First-principles data

- monoclinic Sc2Ti4C3 (C2/m): PET-MAD-S 1.6 (machine-learned potential) (remark: without LO-TO splitting) highest-frequency Γ mode without LO–TO splitting 622 cm-1
- trigonal La5YO9 (P31m): SevenNet-0 (machine-learned potential) (remark: without LO-TO splitting) highest-frequency Γ mode without LO–TO splitting 485 cm-1
- tetragonal Ta8N (P42/mnm): PET-OMat-S (machine-learned potential) (remark: without LO-TO splitting) highest-frequency Γ mode without LO–TO splitting 673 cm-1
- monoclinic ZrSSe (C2/m): optPBE-vdW (remark: without LO-TO splitting) highest-frequency Γ mode without LO–TO splitting 302 cm-1